According to r2SCAN with HSE06 band edges, the Bi_Y defect in YBi(PO4)2 (No. 119) (remark: further charges may be stable) has an ε(0/4-) − Ev of 4.87 eV and an Ec − ε(0/4-) of 1.37 eV.
According to the study of a defect in DD-RSH-CAM (with r2SCAN+rVV10's lattice and size correction), interstitial F in alacranite (As8S9) (P2/c) has a depth of the defect donor level below the conduction band edge (DD-RSH-CAM functional) of 1.88 eV, a defect acceptor level above the VBM (DD-RSH-CAM) of 1.46 eV and a DD-RSH-CAM energy separation between the deepest defect level and the nearer of the VBM and CBM of 1.46 eV.